Task: estimate the r²SCAN+rVV10 result for SrAu₂GeSe₄ (C222₁).
Answer: unit cell volume 817.3 Å³, number of atoms in the cell 32 and volume per atom 25.54 Å³

Q: What does WC give for FePb4 (P4/mcc)?
A: The volume of the unit cell (10 atoms) is 263.9 Å³ and the volume per atom is 26.39 Å³.

Task: estimate the MACE-MPA-0 (machine-learned potential) result for lanthanum nickel borocarbide (I4/mmm).
Answer: volume of the unit cell (12 atoms) 141.7 Å³

Task: estimate the r²SCAN+D3(BJ) result for 2H-tantalum disulphide.
Answer: cell volume (6 atoms) 115.4 Å³